Simulation summary

Crystal	Space group	System	Method	Remark	Surface energy [J/m²]	expt.
Li$_8$Bi$_2$PdO$_{10}$(001)	#12	top layer Li, then O	r2SCAN	-	0.6	-
Mn3Pd7	C2/m	(31-1) surface	r2SCAN+rVV10	-	2.1	-
MgInAl(100)	#129	6.2 Å film	SevenNet-0 (machine-learned potential)	-	0.5	-
Ba$_4$InBi$_4$(110)	#137	-	r2SCAN	-	0.3	-
NbRuAu(100)	#63	6.1 Å film	MACE-MPA-0 (machine-learned potential)	-	1.7	-
Nb$_6$Si$_5$(001)	#72	-	r2SCAN	-	2.0	-
CsCl-type ScPd(110)	-	-	r2SCAN	-	1.3	-
LuNi$_2$Si$_2$(101)	#139	no spin	r2SCAN	-	2.0	-
2H β-copper(I) thiocyanate(10$\bar{1}$0)	-	top layer CuSCN, then CuSCN	r2SCAN	-	0.1	-
TiZnNa<sub>2</sub>S<sub>4</sub>	I-4	(101) surface plane	r2SCAN	-	0.4	-
TiVB3	Cmcm	(151) surface	r2SCAN	-	3.5	-
ordered Ga$_{0.75}$Al$_{0.25}$Bi(310)	#215	-	r2SCAN	perhaps lowered by a distortion	0.5	-
Sc$_2$ZrN$_3$(001)	#71	9.5 Å film	MS-B86bl	doubtful: it includes the strain energy of another functional's geometry	2.6	-
β-silicon nitride(11$\bar{2}$0)	#176	-	r2SCAN	-	2.2	Si3N4 (phase not stated): mean surface energy 1.8 J/m² (powder, clean, not oxidised)
BeSiAs2	P-4m2	(112) surface	r2SCAN	-	1.0	-
Ca5Sn2As6	Pbam	(110) surface, ending in Ca over As, Ca and SnAs2	r2SCAN+rVV10	-	0.8	-
Sc$_2$Pd$_3$Au$_4$(100)	#12	8.6 Å film	PBEsol	-	1.7	-
Mn$_{16}$SnSi$_{15}$O$_{48}$(11$\bar{1}$)	#1	-	r2SCAN+U	-	0.8	-
NaTlBr$_4$(13$\bar{3}$)	#14	-	r2SCAN+rVV10	-	0.1	-
CoSn4	I41/acd	(001) surface, 17.3 Å film	MACE-MPA-0 (machine-learned potential)	-	0.5	-
Y$_2$Ir$_2$Ge(001)	#15	-	r2SCAN	-	1.4	-
chromium uranate(101)	#60	-	r2SCAN	-	1.3	-
Cd$_2$SnSiP$_4$(101)	#82	-	r2SCAN+rVV10	-	0.9	-
K$_2$HgGeSe$_4$(100)	#121	11.9 Å film	BLYP	doubtful: it includes the strain energy of another functional's geometry	0.2	-
Nd2SbO	P4/nmm	(001) surface	r2SCAN	-	0.7	-
Y$_2$MgPo$_4$(110)	#62	-	r2SCAN+rVV10	-	0.6	-
Li2Pt5Al	Pbam	(021) surface	r2SCAN	-	1.7	-
CsCl-type RuSi	Pm-3m	(100) surface, ending in half a plane of Si over Ru	r2SCAN	-	1.9	-
Gd2ZrO5	Pnma	(102) surface	r2SCAN	-	1.1	-
Zr3NbO	Pm-3m	(110) surface	r2SCAN	-	1.9	-
CsLaZnTe3	Cmcm	(130) surface	r2SCAN+rVV10	-	0.3	-
Mg$_4$MnTaN$_6$(010)	#8	-	r2SCAN	-	1.3	-